{"formula": "BaMgO7Te2", "sg": "#40", "case": "Cl_O defect, site 8c at 0.01 0.34 0.81", "xc": "HSE06", "(+/-) defect level above the top of the valence band [eV]": 2.59, "(+/-) defect level below the bottom of the conduction band [eV]": 1.23}
{"formula": "BiIO4", "sg": "#29", "case": "O_i defect", "xc": "HSE06", "(2+/+) defect level above the top of the valence band [eV]": 0.61, "(2+/+) defect level below the bottom of the conduction band [eV]": 2.93, "(+/0) defect level above the top of the valence band [eV]": 1.09, "(+/0) defect level below the bottom of the conduction band [eV]": 2.46, "(0/2-) defect level above the top of the valence band [eV]": 1.80, "(0/2-) defect level below the bottom of the conduction band [eV]": 1.74}
{"formula": "cubic Sc2O3", "sg": "Ia-3", "case": "N on O's site next to Zr on Sc's site", "xc": "PBE0", "(3+/2+) defect level above the top of the valence band [eV]": 1.80, "(2+/+) defect level above the top of the valence band [eV]": 1.95, "(+/0) defect level above the top of the valence band [eV]": 2.03, "(0/2-) defect level above the top of the valence band [eV]": 5.86}
{"formula": "GeLiSe2", "sg": "#2", "case": "Br_Se defect, site 2i at 0.26 0.66 0.07", "xc": "HSE06", "(+/-) defect level above the top of the valence band [eV]": 1.43, "(+/-) defect level below the bottom of the conduction band [eV]": 0.63}